Calculated properties

DFT-r2SCAN run on Nb3CuO8 (space group P21/c), (10-2) surface plane, terminated by O over CuO finished: tensile surface stress averaged over directions = -2.3 N/m
DFT-r2SCAN run on Y4PdGa12 (space group Im-3m) finished: elastic constant (C11) = 161 GPa, elastic constant (C12) = 49.3 GPa, elastic constant (C44) = 60.8 GPa